First-principles data

Formula & Symmetry & Method & Result \\
\hline
Nb$_3$As & Pm$\bar{3}$n, #223 & r2SCAN+rVV10 & cell volume (Z = 2) 133.6 Å³ \\
orthorhombic ZrRuP & - & DFT (r2SCAN) & conventional cell volume (12 atoms) 183.1 Å³; volume per atom 15.26 Å³ \\
NaBa2Nb3O10 & I-4m2 & DFT (r2SCAN) & conventional cell volume 475.8 Å³; number of atoms in the cell 32 \\
SnGe$_5$Se$_6$ & Pm, #6 & PET-OMat-S (machine-learned potential) & unit cell volume (Z = 1) 297.6 Å³ \\
Sr2Y2O5 & C2/m & DFT (PBEsol) & unit cell volume (Z = 2) 282.9 Å³; volume per atom 15.72 Å³ \\
CrO(OH) & Pmn21 & r2SCAN+U & unit-cell volume (8 atoms) 62.56 Å³ \\
rock-salt BaTe & - & DFT (PBE) & cell volume V (Z = 4) 356.2 Å³; volume per atom 44.53 Å³ \\
InTe & I4/mcm, #140 & DFT (PBE) & volume of the unit cell 540.0 Å³; number of formula units Z 8 \\
AuBeAs & P6$_3$mc, #186 & PET-MAD-S 1.6 (machine-learned potential) & conventional cell volume (6 atoms) 105.2 Å³ \\
AgCu$_2$SbO$_4$ & C2/c, #15 & r2SCAN+rVV10 & conventional cell volume 432.6 Å³; number of atoms in the cell 32 \\
LiCd$_3$Ti$_4$Al$_4$Ga$_4$ & Fmm2, #42 & hybrid DFT (HSE06) & volume of the unit cell (64 atoms) 1049 Å³ \\
CsVCl$_6$ & C2/m, #12 & DFT (r2SCAN) & conventional cell volume (16 atoms) 496.7 Å³ \\
SrLiAs & P$\bar{6}$m2, #187 & HISS+SOC & conventional cell volume (3 atoms) 71.97 Å³ \\
NaLaAl2As2 & No. 6 & PET-OMAD-S (machine-learned potential) & unit cell volume 143.1 Å³; number of atoms in the cell 6; volume per atom 23.85 Å³ \\
ScTa$_3$ & Fm$\bar{3}$m, #225 & DFT (r2SCAN) & conventional cell volume (16 atoms) 302.2 Å³ \\
Ge$_2$N$_2$O & Cmc2$_1$, #36 & BLYP & cell volume (Z = 4) 295.5 Å³ \\